Simulation summary

* ordered AlP0.2As0.8 in I-4m2, no. 119: r2SCAN formation enthalpy -0.65 eV per atom
* ZrNbV4 in F-43m, no. 216, uniaxial [111] strain of -1%: r2SCAN lowest zone-centre optic mode frequency (negative when imaginary) 153.4 cm⁻¹